Simulation summary

At the r2SCAN level, La3Pt3Ga8 [C2/m] shows a computed energy gap including spin-orbit interaction of 0.00 eV.